Calculated properties

According to r²SCAN, triclinic Ba2ZnSc(BO3)3 (P-1, No. 2) has an electric field gradient Vzz at Zn of 8.64 ×10²¹ V/m², an EFG asymmetry (Zn) of 0.14, a Zn quadrupolar coupling constant CQ (absolute value) of 25.5 MHz, a highest Zn NQR frequency of 7.62 MHz, an electric field gradient Vzz at Sc of 2.19 ×10²¹ V/m² and an EFG asymmetry (Sc) of 0.53.
According to r²SCAN, rhombohedral Y4Zn3Sn (R-3m, No. 166) has an electric field gradient Vzz at Sn of 1.36 ×10²¹ V/m² and an EFG asymmetry (Sn) of 0.00.
According to r²SCAN, orthorhombic Sc2FeSn6 (Cmmm, No. 65) has an electric field gradient Vzz at Sc of -0.34 ×10²¹ V/m², an EFG asymmetry (Sc) of 0.61, a Sc quadrupolar coupling constant CQ (absolute value) of 1.80 MHz, a highest Sc NQR frequency of 0.370 MHz, an electric field gradient Vzz at Fe of -1.69 ×10²¹ V/m² and an EFG asymmetry (Fe) of 0.12.
According to r²SCAN, monoclinic CrMn4Ru (C2, No. 5) has an electric field gradient Vzz at Cr of -1.07 ×10²¹ V/m², an EFG asymmetry (Cr) of 0.24, a Cr quadrupolar coupling constant CQ (absolute value) of 3.90 MHz, a highest Cr NQR frequency of 1.97 MHz, an electric field gradient Vzz at Ru of 3.73 ×10²¹ V/m² and an EFG asymmetry (Ru) of 0.50.